Task: estimate the DFT-r2SCAN result for Ba2Mg2CuP3 (space group P63/mmc).
Answer: Cu–P nearest-neighbor distance 2.49 Å, Mg–P nearest-neighbor distance 2.60 Å and Ba–P nearest-neighbor distance 3.27 Å

Task: estimate the r²SCAN+rVV10 result for Cs₂I₆NaSm (space group #225).
Answer: Sm–I nearest-neighbor distance 3.04 Å, Na–I nearest-neighbor distance 3.06 Å and Cs–I nearest-neighbor distance 4.31 Å

Q: What does r²SCAN+rVV10 give for Ba₃Fe₃Se₇ (space group #186)?
A: The Fe–Se nearest-neighbor distance is 2.32 Å and the Ba–Se nearest-neighbor distance is 3.17 Å.

Task: estimate the r²SCAN+rVV10 result for As2TeSe2 (space group R3m).
Answer: As–Se nearest-neighbor distance 2.64 Å and As–Te nearest-neighbor distance 2.78 Å

Task: estimate the DFT-r2SCAN result for AgAu₃Sn (space group #63).
Answer: Ag–Au nearest-neighbor distance 2.85 Å, smallest gold–gold separation d_min 2.87 Å and Au–Sn nearest-neighbor distance 2.88 Å

Q: What does DFT-r2SCAN give for CoCr₂NiTa₂ (space group #38)?
A: The smallest chromium–chromium separation d_min is 2.32 Å, the smallest cobalt–cobalt separation d_min is 2.33 Å, the Cr–Co nearest-neighbor distance is 2.36 Å, the Cr–Ni nearest-neighbor distance is 2.41 Å, the Ta–Co nearest-neighbor distance is 2.76 Å and the Ta–Ni nearest-neighbor distance is 2.78 Å.

Task: estimate the DFT-r2SCAN result for AlCr₆P (space group #200).
Answer: smallest chromium–chromium separation d_min 2.22 Å, Cr–P nearest-neighbor distance 2.53 Å and Cr–Al nearest-neighbor distance 2.56 Å

Q: What does DFT-r2SCAN give for SrCaMgF6 (space group P-31c)?
A: The Mg–F nearest-neighbor distance is 2.00 Å, the Ca–F nearest-neighbor distance is 2.24 Å and the Sr–F nearest-neighbor distance is 2.45 Å.

Task: estimate the DFT-r2SCAN result for GaNiSm (space group #62).
Answer: Ni–Ga nearest-neighbor distance 2.51 Å and Sm–Ni nearest-neighbor distance 2.82 Å

Task: estimate the r²SCAN+U result for MnO₈Se₂Sr (space group #148).
Answer: Se–O nearest-neighbor distance 1.65 Å, Mn–O nearest-neighbor distance 2.19 Å and Sr–O nearest-neighbor distance 2.88 Å

Q: What does DFT-r2SCAN give for CoNi₃S₂Se₂ (space group #35)?
A: The Ni–S nearest-neighbor distance is 2.17 Å, the Co–S nearest-neighbor distance is 2.18 Å and the Co–Se nearest-neighbor distance is 2.32 Å.

Q: What does DFT-r2SCAN give for CaHfO₆W (space group #163)?
A: The W–O nearest-neighbor distance is 1.92 Å, the Hf–O nearest-neighbor distance is 2.07 Å and the Ca–O nearest-neighbor distance is 2.40 Å.

Task: estimate the DFT-r2SCAN result for Cs₅F₁₂Np₂ (space group #12).
Answer: Np–F nearest-neighbor distance 2.28 Å and Cs–F nearest-neighbor distance 2.78 Å

Q: What does DFT-r2SCAN give for Ta6CrMn5 (space group Cmmm)?
A: The Ta–Mn nearest-neighbor distance is 2.63 Å and the Ta–Cr nearest-neighbor distance is 2.64 Å.

Q: What does r²SCAN+rVV10 give for PbCuCmSe₃ (space group #63)?
A: The Cu–Se nearest-neighbor distance is 2.44 Å, the minimum Cm–Se interatomic distance is 2.89 Å and the Pb–Se nearest-neighbor distance is 3.11 Å.

Q: What does r²SCAN+rVV10 give for PPdTe (space group #60)?
A: The smallest phosphorus–phosphorus separation d_min is 2.19 Å, the Pd–P nearest-neighbor distance is 2.33 Å and the P–Te nearest-neighbor distance is 2.52 Å.

Task: estimate the DFT-r2SCAN result for CuInPt₆ (space group #123).
Answer: Pt–Cu nearest-neighbor distance 2.73 Å, smallest platinum–platinum separation d_min 2.73 Å and Pt–In nearest-neighbor distance 2.79 Å

Task: estimate the DFT-r2SCAN result for HoPdTl (space group #189).
Answer: Pd–Tl nearest-neighbor distance 2.80 Å and Ho–Pd nearest-neighbor distance 3.02 Å

Task: estimate the DFT-r2SCAN result for CoIrTi₂ (space group #123).
Answer: Ti–Co nearest-neighbor distance 2.65 Å and Ti–Ir nearest-neighbor distance 2.65 Å

Task: estimate the DFT-r2SCAN result for CGaMn₂ (space group #166).
Answer: Mn–C nearest-neighbor distance 1.98 Å and Mn–Ga nearest-neighbor distance 2.67 Å

Task: estimate the r²SCAN+rVV10 result for C₁₂H₁₃O₉Rb (space group #2).
Answer: H–O nearest-neighbor distance 0.98 Å, H–C nearest-neighbor distance 1.08 Å, C–O nearest-neighbor distance 1.22 Å and Rb–O nearest-neighbor distance 2.76 Å

Task: estimate the r²SCAN+rVV10 result for C₂₄H₂₂Br₆N₄O₂Pt (space group #2).
Answer: H–O nearest-neighbor distance 0.97 Å, N–H nearest-neighbor distance 1.04 Å, H–C nearest-neighbor distance 1.08 Å, N–C nearest-neighbor distance 1.32 Å, smallest carbon–carbon separation d_min 1.36 Å and Pt–Br nearest-neighbor distance 2.49 Å

Task: estimate the DFT-r2SCAN result for Ga₂Sr₃Zn₄ (space group #12).
Answer: Zn–Ga nearest-neighbor distance 2.62 Å and Sr–Zn nearest-neighbor distance 3.22 Å

Task: estimate the r²SCAN+U result for K2Cu2OsO6 (space group R-3m).
Answer: Os–O nearest-neighbor distance 1.86 Å, Cu–O nearest-neighbor distance 1.87 Å and K–O nearest-neighbor distance 2.79 Å

Task: estimate the DFT-r2SCAN result for CuRuF6 (space group P-1).
Answer: Ru–F nearest-neighbor distance 1.87 Å and Cu–F nearest-neighbor distance 1.92 Å

Task: estimate the DFT-r2SCAN result for Au₂BaZn₉ (space group #141).
Answer: Au–Zn nearest-neighbor distance 2.64 Å and Ba–Zn nearest-neighbor distance 3.41 Å

Task: estimate the DFT-r2SCAN result for orthorhombic zinc tin nitride (space group #33).
Answer: Zn–N nearest-neighbor distance 2.05 Å and Sn–N nearest-neighbor distance 2.06 Å

Q: What does r²SCAN+U give for elpasolite Cs₂F₆FeK?
A: The Fe–F nearest-neighbor distance is 1.95 Å, the K–F nearest-neighbor distance is 2.57 Å and the Cs–F nearest-neighbor distance is 3.21 Å.

Task: estimate the r²SCAN+U result for O₄TiW (space group #10).
Answer: Ti–O nearest-neighbor distance 1.93 Å and W–O nearest-neighbor distance 1.98 Å

Task: estimate the DFT-r2SCAN result for MnMoTa₂ (space group #51).
Answer: Ta–Mn nearest-neighbor distance 2.61 Å and Ta–Mo nearest-neighbor distance 2.72 Å

Q: What does r²SCAN+rVV10 give for BrHILa (space group #160)?
A: The La–H nearest-neighbor distance is 2.40 Å, the La–Br nearest-neighbor distance is 3.07 Å and the H–I nearest-neighbor distance is 3.24 Å.

Task: estimate the DFT-r2SCAN result for cubic Laves phase Ir₂Np.
Answer: smallest iridium–iridium separation d_min 2.68 Å and Np–Ir nearest-neighbor distance 3.14 Å